Calculated properties

| crystal | space group | system | functional | remark | result |
|---|---|---|---|---|---|
| monoclinic HfO2 | - | N_O–F_O pair | HSE06 | - | pairing energy (> 0 is attractive) for (F_O-N_O)^+5 from F_O^+1 + N_O^+4 -0.73 eV; pairing energy (> 0 is attractive) for (F_O-N_O)^+3 from F_O^+1 + N_O^+2 -0.32 eV; pairing energy (> 0 is attractive) for (F_O-N_O)^0 from F_O^+1 + N_O^-1 0.37 eV; pairing energy (> 0 is attractive) for (F_O-N_O)^-1 from F_O^0 + N_O^-1 0.24 eV |
| beta-N4Si3 | - | Ti_Si–Si_N pair | HSE06 | - | pairing energy (> 0 is attractive) for (Si_N-Ti_Si)^+3 from Si_N^+2 + Ti_Si^0 + h⁺ 3.40 eV; pairing energy (> 0 is attractive) for (Si_N-Ti_Si)^+2 from Si_N^+2 + Ti_Si^0 1.89 eV; pairing energy (> 0 is attractive) for (Si_N-Ti_Si)^+1 from Si_N^+1 + Ti_Si^0 0.38 eV; pairing energy (> 0 is attractive) for (Si_N-Ti_Si)^0 from Si_N^+1 + Ti_Si^-1 1.37 eV; pairing energy (> 0 is attractive) for (Si_N-Ti_Si)^-2 from Si_N^-1 + Ti_Si^-1 -0.21 eV |
| bixbyite In2O3 | Ia-3, cubic | W_In–C_O pair | HSE06 | the host may rearrange around C_O–W_In(+8); C_O–W_In(+8) may not be converged; C_O(+5) may not be converged; a level of C_O–W_In may be missing | pairing energy (> 0 is attractive) for (C_O-W_In)^+8 from C_O^+5 + W_In^+3 -4.81 eV |
| 4H-SiC | P63mc | Cl on C's site next to a vacancy of Si | HSE06 | v_Si can rearrange into a lower defect | pairing energy (> 0 is attractive) for (Cl_C-V_Si)^+2 from Cl_C^+3 + V_Si^-1 4.61 eV; pairing energy (> 0 is attractive) for (Cl_C-V_Si)^+1 from Cl_C^+2 + V_Si^-1 5.60 eV; pairing energy (> 0 is attractive) for (Cl_C-V_Si)^0 from Cl_C^+1 + V_Si^-1 6.28 eV; pairing energy (> 0 is attractive) for (Cl_C-V_Si)^-1 from Cl_C^+1 + V_Si^-2 6.79 eV |
| diamond cubic Si | Fd-3m, cubic | C_i–Al_Si pair | r²SCAN | Al_Si–C_i can rearrange into a lower defect | pairing energy (> 0 is attractive) for (Al_Si-C_i)^0 from Al_Si^-1 + C_i^+1 0.98 eV; pairing energy (> 0 is attractive) for (Al_Si-C_i)^-1 from Al_Si^-1 + C_i^0 0.53 eV |
| monoclinic O2Zr | - | Sr_Zr–Ca_Zr pair | HSE06 | the host may rearrange around Ca_Zr–Sr_Zr(0); the host may rearrange around Ca_Zr(0); the host may rearrange around Sr_Zr(0) | pairing energy (> 0 is attractive) for (Ca_Zr-Sr_Zr)^0 from Ca_Zr^0 + Sr_Zr^0 1.27 eV |
| low quartz (O2Si) | - | F_O–C_Si pair | HSE06 | the host may rearrange around F_O(0) | pairing energy (> 0 is attractive) for (C_Si-F_O)^0 from C_Si^0 + F_O^0 2.47 eV |
| GaInO4Zn | P2/m, monoclinic | V_In–Al_Ga pair, ordered alloy phase | PBE0 | Al_Ga–v_In(-2) can rearrange into a lower defect; Al_Ga–v_In can rearrange into a lower defect | pairing energy (> 0 is attractive) for (Al_Ga-V_In)^-2 from Al_Ga^0 + V_In^-2 0.02 eV |
| ZB AsGa | - | Li_i–Si_As pair | r²SCAN | - | pairing energy (> 0 is attractive) for (Si_As-Li_i)^0 from Si_As^-1 + Li_i^+1 0.38 eV |
| α-Al2O3 | R-3c, rhombohedral | Si_Al–C_O pair | r²SCAN | - | pairing energy (> 0 is attractive) for (C_O-Si_Al)^+3 from C_O^+2 + Si_Al^+1 -0.14 eV; pairing energy (> 0 is attractive) for (C_O-Si_Al)^+2 from C_O^+1 + Si_Al^+1 0.46 eV; pairing energy (> 0 is attractive) for (C_O-Si_Al)^+1 from C_O^0 + Si_Al^+1 0.84 eV; pairing energy (> 0 is attractive) for (C_O-Si_Al)^0 from C_O^-1 + Si_Al^+1 1.52 eV; pairing energy (> 0 is attractive) for (C_O-Si_Al)^-1 from C_O^-2 + Si_Al^+1 2.22 eV; pairing energy (> 0 is attractive) for (C_O-Si_Al)^-3 from C_O^-2 + Si_Al^-1 1.17 eV |
| ordered Hf0.5Zr0.5O2 | Pc, monoclinic | Y_Hf–Sr_Hf pair, ordered alloy phase | r²SCAN | the host may rearrange around Sr_Hf–Y_Hf(+2); the host may rearrange around Sr_Hf(+2) | pairing energy (> 0 is attractive) for (Sr_Hf-Y_Hf)^+2 from Sr_Hf^+2 + Y_Hf^0 0.19 eV |
| wurtzite GaN | - | V_N–V_Ga pair | r²SCAN | a lower state of v_Ga–v_N(+2) may be missing | pairing energy (> 0 is attractive) for (V_Ga-V_N)^+2 from V_Ga^+1 + V_N^+1 2.13 eV |
| wurtzite OZn | P6_3mc, hexagonal | V_Zn–V_Zn pair | r²SCAN | - | pairing energy (> 0 is attractive) for (V_Zn-V_Zn)^-3 from V_Zn^-2 + V_Zn^-1 -0.51 eV |
| monoclinic Ga2O3 | - | Li_Ga–Hf_Ga pair | PBE0 | - | pairing energy (> 0 is attractive) for (Hf_Ga-Li_Ga)^+2 from Hf_Ga^+1 + Li_Ga^+1 -0.17 eV; pairing energy (> 0 is attractive) for (Hf_Ga-Li_Ga)^+1 from Hf_Ga^+1 + Li_Ga^0 0.22 eV; pairing energy (> 0 is attractive) for (Hf_Ga-Li_Ga)^0 from Hf_Ga^+1 + Li_Ga^-1 0.71 eV; pairing energy (> 0 is attractive) for (Hf_Ga-Li_Ga)^-1 from Hf_Ga^+1 + Li_Ga^-2 1.17 eV |